In8TeS2Se5 (space group Pm, monoclinic), two-dimensional (2D) nanosheet, 1 layer by MACE-MPA-0+D3(BJ) (machine-learned potential) => cleaving energy 0.3 J m-2